Calculated properties

WNbC2 (space group Amm2) / DFT (PBEsol) / unit-cell volume: 172.5 Å³ / number of atoms in the cell: 16
Ti2S2SeTe (space group Pm) / r²SCAN+rVV10 / unit-cell volume: 134.8 Å³ / number of atoms in the cell: 6 / volume per atom: 22.47 Å³
TaNbTiSi6 (space group P2) / DFT (PBE) / unit-cell volume (9 atoms): 130.7 Å³
CsSb(SO4)F2 (space group Pna2_1) / r2SCAN meta-GGA / unit-cell volume (36 atoms): 622.8 Å³ / volume per atom: 17.30 Å³
CuNbO3 (space group C2/m) / HSEsol / unit-cell volume: 544.0 Å³ / number of atoms in the cell: 40
MoSeCl (space group P-1) / r²SCAN+rVV10 / unit-cell volume: 252.2 Å³ / number of atoms in the cell: 12
Au2Cu (space group I4/mmm) / DFT (PBEsol) / unit-cell volume: 90.91 Å³ / number of formula units Z: 2 / volume per atom: 15.15 Å³
LiPd2Sn (space group Fm-3m) / DFT-LDA / unit-cell volume (16 atoms): 239.6 Å³